When NbTi6V2Zn3 (Cmmm) is calculated with AM05 (remark: doubtful: it includes the strain energy of another functional's geometry), the energy of mixing from Ti2VZn and Ti2NbZn in the P4/mmm structure is 8.822 meV/atom.